Task: estimate the MS2 result for cubic Bi4Si3O12 in #220.
Answer: volume of the conventional unit cell 1086 Å³, number of formula units Z 4 and volume per atom 14.29 Å³

Q: What does PBEsol give for orthorhombic ruthenium tantalum vanadium oxide Ru2TaVO8 in #44?
A: The volume of the conventional unit cell (Z = 2) is 250.0 Å³ and the volume per atom is 10.42 Å³.

Q: What does r2SCAN give for zinc-blende ZnS in F-43m?
A: The volume of the conventional unit cell (8 atoms) is 155.5 Å³.

Task: estimate the MACE-MPA-0 (machine-learned potential) result for Ba4PBiO in I4mm.
Answer: volume of the conventional unit cell (Z = 2) 498.0 Å³

Task: estimate the HSE06 result for tetragonal hafnium zirconium nitride Hf4ZrN4 in #87.
Answer: volume of the conventional unit cell (18 atoms) 232.7 Å³

Q: What does HSE06 give for monoclinic Hg5ZnS5Te in #8?
A: The volume of the conventional unit cell is 714.8 Å³ and the number of formula units Z is 2.

Q: What does PBEsol give for triclinic SrMg4AsP7 in #1?
A: The volume of the conventional unit cell is 256.0 Å³, the number of atoms in the cell is 13 and the volume per atom is 19.69 Å³.

Q: What does PBE give for Pt2Al3 in P-3m1?
A: The volume of the conventional unit cell (5 atoms) is 81.36 Å³ and the volume per atom is 16.27 Å³.

Q: What does r2SCAN give for C14 LuTc2?
A: The volume of the conventional unit cell is 211.4 Å³ and the number of formula units Z is 4.

Task: estimate the r2SCAN result for orthorhombic TlInCdGeTe4 in #23.
Answer: volume of the conventional unit cell 519.1 Å³, number of atoms in the cell 16 and volume per atom 32.45 Å³

Task: estimate the r2SCAN+rVV10 result for Ge2Ru2O9 in Cm.
Answer: volume of the conventional unit cell 333.8 Å³, number of atoms in the cell 26 and volume per atom 12.84 Å³

Task: estimate the BEEF-vdW result for Heusler LiPd2Ge in #225.
Answer: volume of the conventional unit cell (16 atoms) 229.9 Å³ and volume per atom 14.37 Å³

Task: estimate the r2SCAN result for rhombohedral K4SSe in #166.
Answer: volume of the conventional unit cell (hexagonal axes) 644.5 Å³, number of formula units Z 3 and volume per atom 35.81 Å³

Q: What does r2SCAN give for rhombohedral ZrSi5N8 in #166?
A: The volume of the conventional unit cell (hexagonal axes) is 387.7 Å³ and the number of atoms in the cell is 42.

Q: What does r2SCAN give for BaSi2S5 in I-42d?
A: The volume of the conventional unit cell (64 atoms) is 1619 Å³.

Task: estimate the PBEsol result for Hg2AgAlTe4 in I-42m.
Answer: volume of the conventional unit cell 514.8 Å³ and number of formula units Z 2